With EAM (force field), we obtain for hexagonal AuAl (P6/mmm) a lowest zone-center optical phonon frequency (negative if imaginary) of -63.81 cm^-1. Calculations on tetragonal Ca$_{2}$LaAu$_{2}$ (P4/mbm) with r2SCAN yield a worst-axis ρ$_{0λ}$ of 28.0 ×10⁻¹⁶ Ω m². With HSE06 + spin-orbit coupling, we obtain for HgCd2Se2S (Cmc21) a σ$_{a}$/τ (undoped, 600 K) of 7.3e-05 ×10¹⁸ per Ω m s, a σ$_{a}$/τ (undoped, 900 K) of 0.0050 ×10¹⁸ per Ω m s, an undoped electrical conductivity over relaxation time along the b axis at 600 K of 7.6e-05 ×10¹⁸ per Ω m s, an undoped electrical conductivity over relaxation time along the b axis at 900 K of 0.0053 ×10¹⁸ per Ω m s, an intrinsic c-axis conductivity normalised by the relaxation time τ at 600 K of 8.2e-05 ×10¹⁸ per Ω m s and an intrinsic c-axis conductivity normalised by the relaxation time τ at 900 K of 0.0057 ×10¹⁸ per Ω m s. Calculations on amorphous Ti$_{17.1}$Lu$_{14.3}$Zr$_{4.3}$O$_{64.3}$ with r2SCAN+rVV10 (remark: a learned potential made the glass) yield a clamped-ion relative permittivity of 4.72 and a zero-frequency dielectric constant of 22.4.